Calculated properties

At the HSE06 + SOC level, a gallium nitride/In0.1875Al0.375Ga0.4375N heterostructure grown on GaN(0001) (remark: this method failed a lab check: barrier for holes) shows a hole barrier from the first layer into the second of 0.0546 eV.
At the a dielectric-dependent hybrid + SOC level, a β-(Al0.625Ga0.375)2O3/β-AlGaO3 heterostructure grown on β-Al0.75Ga1.25O3(−201) (remark: this method failed a lab check: barrier for holes) shows a hole barrier from the first layer into the second of -0.090 eV.
At the a dielectric-dependent hybrid + SOC level, a β-(Al0.75Ga0.25)2O3/β-(Al0.375Ga0.625)2O3 heterostructure grown on β-(Al0.75Ga0.25)2O3(010) (remark: this method failed a lab check: barrier for holes) shows a hole barrier from the first layer into the second of -0.151 eV.
According to HSE06 + SOC, a gallium nitride/In0.25Al0.375Ga0.375N heterostructure grown on GaN(0001) (remark: this method failed a lab check: barrier for holes) has a hole barrier from the first layer into the second of -0.045 eV.
According to a dielectric-dependent hybrid + SOC, a BiAl0.25Ga0.75O3/Ba0.5Ca0.5SnO3 heterostructure grown on K0.5Ag0.5Ta0.5Sb0.5O3(001) has a hole barrier from the first layer into the second of 1.900 eV, a theoretical first layer's gap of 2.899 eV and a theoretical second layer's gap of 4.381 eV.
According to a dielectric-dependent hybrid + SOC, a β-Ga2O3/β-(Al0.125Ga0.875)2O3 heterostructure grown on β-AlGaO3(001) (remark: this method failed a lab check: barrier for holes) has a hole barrier from the first layer into the second of -0.002 eV.